Calculations on CaIn2Te4 in I422 with HSE06 yield a calculated VBM–CBM gap of 1.4 eV.